Simulation summary

IrRuCa2O6 (space group C2/m, monoclinic) | MACE-MPA-0 (machine-learned potential) | cell volume (20 atoms): 231.5 Å³